Within HSEsol, tetragonal Ta-Cr compound Ta₄Cr (space group I4/m, no. 87) is found to have a unit cell volume of 164.8 Å³ and a number of formula units Z of 2.
Within r2SCAN meta-GGA, rhombohedral Ga₃Al₂N₂P₃ (space group R3m, no. 160) is found to have a unit cell volume (hexagonal axes) of 497.7 Å³ and a number of atoms in the cell of 30.
Within r²SCAN+rVV10, ZrPt2S2Se4 (space group P3m1) is found to have a cell volume V (9 atoms) of 195.4 Å³.
Within DFT (PBEsol), YFe3GaBi (space group P-6m2) (remark: not the ground state) is found to have a unit-cell volume of 101.9 Å³ and a number of formula units Z of 1.
rhombohedral Au-In compound Au₆In (space group R3̄, no. 148) was studied in DFT (PBEsol), where its conventional cell volume (hexagonal axes, 21 atoms) equals 370.7 Å³.
orthorhombic rhodium iridium oxide (Rh₂IrO₆) (space group Pnnm, no. 58) was studied in r2SCAN meta-GGA, where its unit cell volume equals 194.8 Å³ and its number of formula units Z equals 2.
Within HSE06 hybrid DFT, rhombohedral lithium indium oxide (LiInO₂) (space group R3̄m, no. 166) is found to have a unit cell volume (hexagonal axes, Z = 3) of 161.0 Å³.
tetragonal copper mercury aluminum sulfide (CuHg₂AlS₄) (space group I4̄, no. 82) was studied in HSEsol, where its unit-cell volume equals 339.8 Å³, its number of atoms in the cell equals 16 and its volume per atom equals 21.24 Å³.
monoclinic Sc₃Ti₃P₂As₃Sb (space group Cm, no. 8) was studied in PET-MAD-S 1.6 (machine-learned potential), where its unit cell volume (Z = 2) equals 455.3 Å³.
tetragonal zinc tin antimonide (ZnSnSb₂) (space group I4̄2d, no. 122) was studied in DFT (PBEsol), where its volume of the conventional unit cell (16 atoms) equals 496.5 Å³.
rhombohedral Sr-Ca-Pd compound Sr₂Ca₂Pd₁₅ (space group R3̄m, no. 166) was studied in r2SCAN meta-GGA, where its unit cell volume (hexagonal axes, Z = 3) equals 1033 Å³.
Within HSE06 hybrid DFT, orthorhombic Pd-Cu-Sn compound Pd₂CuSn (space group Fmmm, no. 69) is found to have a cell volume of 246.6 Å³ and a number of atoms in the cell of 16.